Computed values

| Formula | Symmetry | Theory | Remark | net magnetization [μB/atom] |
|---|---|---|---|---|
| RuPo2 | P-31m | r²SCAN+rVV10 | - | 0.0 |
| Cs4BiO3I | R3m | r²SCANh | - | 0.0 |
| As8O4 | I-42m | r²SCAN | - | 0.0 |
| Li2CrO3 | C2/m | HSE06 | - | 0.0 |
| CsZnInTe3 | Pmn21 | r²SCAN | - | 0.0 |
| Ba2TbO3I | P4/nmm | r²SCAN+rVV10 | 4f moments left out | 0.0 |
| IrAl4Ge | I4/mcm | r²SCAN | - | 0.0 |
| Ag5HgSbO6 | P-31c | r²SCAN+rVV10 | - | 0.0 |